First-principles data

## orthorhombic Na2GaF5 (Cmcm)
r²SCAN results
mean atoms-in-molecules (AIM) charge on Na: 0.91 e
mean atoms-in-molecules (AIM) charge on Ga: 2.20 e
mean atoms-in-molecules (AIM) charge on F: -0.80 e

## rhombohedral Te2As2Se (R-3m), sheet, 1 layer
PBEsol+D3(BJ) results
cleaving energy: 0.81 J m⁻²

## triclinic Ni2WAl (P-1)
r²SCAN results
remark: the magnetic order is undecided
maximum local magnetic moment: 0.41 Bohr magnetons
magnitude of the spin polarisation of the Fermi-level density of states: 18 %

## amorphous Sb10Te83Se7
r2SCAN with HSE06's shift results
remark: a learned potential made the glass
refractive index at 1550 nm: 5.094

## monoclinic Ca2SiSe4 (P2_1/m)
HSE results
calculated minimum direct band gap: 2.93 eV
calculated energy gap including spin-orbit interaction: 2.75 eV

## RbInSnAs2 (C2/m)
r2SCAN+SOC results
SOC-induced valence-band spin splitting: 0.00 meV
valence-band spin-splitting strength α_v: 0.00 eV Å
magnitude of the conduction-band spin splitting: 0.00 meV
coefficient α of the linear-in-k spin splitting in the conduction band: 0.00 eV Å

## monoclinic Tl2AgCuBr6 (P2_1/c)
r2SCAN+U+rVV10 results
V_zz at the Tl nucleus: 3.64 ×10²¹ V/m²
Tl quadrupolar asymmetry parameter η_Q: 0.97
V_zz at the Ag nucleus: -1.97 ×10²¹ V/m²
Ag quadrupolar asymmetry parameter η_Q: 0.21
V_zz at the Cu nucleus: -4.72 ×10²¹ V/m²
Cu quadrupolar asymmetry parameter η_Q: 0.02

## elpasolite Rb2NaYF6, electrons
r2SCAN+SOC results
300 K Seebeck coefficient when doped to 1e+18 carriers per cubic centimeter: -407 μV/K
300 K Seebeck coefficient when doped to 1e+19 carriers per cubic centimeter: -216 μV/K
300 K Seebeck coefficient when doped to 1e+20 carriers per cubic centimeter: -70 μV/K

## tetragonal SrPbMo2O8 (I-4m2)
r2SCAN shifted to the HSE06 gap results
zero-frequency electronic refractive index: 1.99
electronic contribution to the dielectric constant: 3.98
refractive index at 589 nm: 2.05
zero-frequency electronic birefringence Δn(0): 0.128
birefringence Δn at 589 nm: 0.142
V-number: 26

## tetragonal CaMgSn (P4/nmm)
r²SCAN results
vibrational free energy F_vib at T = 50 K: 27 meV/atom
vibrational free energy F_vib at T = 100 K: 23 meV/atom
vibrational free energy F_vib at T = 200 K: 2 meV/atom
vibrational free energy F_vib at T = 298 K: -30 meV/atom
vibrational free energy F_vib at T = 600 K: -171 meV/atom
vibrational free energy F_vib at T = 1000 K: -419 meV/atom

## alphaII-VO(PO4), at 600 K
r2SCAN+rVV10 results
cubic force at classical thermal amplitudes (% of harmonic): 19
percentage of the inverse lifetime of heat-carrying phonons due to four-phonon collisions: 21
coherence contribution to lattice thermal conductivity in percent: 12

## monoclinic Ba2Pt3O8 (C2/m)
r²SCAN results
density-of-states mass of conduction electrons: 6.4 mₑ
N_c at room temperature: 4e+20 cm⁻³
E_CB2 − E_CB1: 0.29 eV
effective mass of a hole (m*_h): 2.3 mₑ
density of states effective mass of holes: 2.9 mₑ
effective valence band density of states (300 K): 1.3e+20 cm⁻³

## YNiGaAl3 (Cmcm)
r²SCAN results
bare conduction-electron plasma energy E_p: 4.40 eV
minimum unscreened plasma energy over polarizations: 2.99 eV
lowest plasmon frequency: 15.11 eV
solar absorptance at zero transmittance: 39 %
visible transmittance T_vis at a film thickness of 10 nm: 18 %
width of the photon-energy range with hyperbolic dispersion: 0.00 eV

## BaSr2MgSi2O8 (P-3m1)
HSE results
electronic contribution to the dielectric constant: 3.06
n: 1.75
optical birefringence: 0.036
electronic zero-frequency reflectivity R(0): 0.074
electronic polarizability: 17.9 Å³ per formula unit

## powellite (CaMoO4)
HSE06+BSE results
binding energy E_b of the lowest-energy direct exciton: 1.440 eV
lowest bright exciton energy: 3.946 eV
BSE refractive index at 589 nm: 2.079
experiment: refractive index = 1.97 (powellite, at 589 nm, single listed index)

## orthorhombic LaCoAl2 (Cmcm)
r²SCAN results
nearest-neighbour bond length d(La–Co): 2.47 Å
nearest-neighbour bond length d(Co–Al): 2.51 Å

## triclinic C32H32N2O2 (P-1)
r2SCAN+rVV10 results
C24: -10.1 GPa
C25: -4.1 GPa
C26: 24.9 GPa
C34: 1.5 GPa
C35: 1.4 GPa
C36: 6.8 GPa

## trigonal Ge2Sb2S5 (P-3m1)
r2SCAN+rVV10, from the Fermi surface results
average unscreened plasma frequency: 0.83 eV

## monoclinic BaLaSb2Te6 (P2_1/c)
r2SCAN+rVV10 results
volume: 33.9 Å³/atom

## hexagonal LiScGe (P-62m)
r²SCAN results
absorption cross section per unit volume of a small sphere in water from 400 to 700 nm: 14 μm²/μm³
absorption cross section per unit volume of a small sphere in water from 700 to 1350 nm: 3.3 μm²/μm³

## orthorhombic Sr3In2P4 (Pnnm)
GW (G0W0 from r2SCAN) results
calculated minimum direct band gap: 1.54 eV
quasiparticle renormalization factor Z at the VBM: 0.75
CBM quasiparticle weight Z: 0.78
calculated energy gap including spin-orbit interaction: 1.53 eV
calculated lowest direct energy gap with spin–orbit effects: 1.53 eV

## Mg2Si(111) [Fm-3m]/AgGaS2(110) [I-42d] stack
r2SCAN+rVV10 with HSE06 band edges results
valence-band offset (Mg2Si minus AgGaS2): 1.05 eV
conduction-band offset (Mg2Si minus AgGaS2): -0.69 eV

## monoclinic CsY5Te8 (C2/m)
r2SCAN+rVV10 results
nearest-neighbour bond length d(Y–Te): 3.00 Å
nearest-neighbour bond length d(Cs–Te): 4.04 Å

## Ti2TaNb (Pmm2), 1 + 1 superlattice
GGA-PBEsol results
volume: 17.0 Å³/atom